Computed values

With PBE segregation energy in McLean's isotherm, we obtain for Ag(0.2% Bi) alloy with 80 nm grains separated by Σ5(100) twist boundaries a solute left in the grains of 0.183 at%.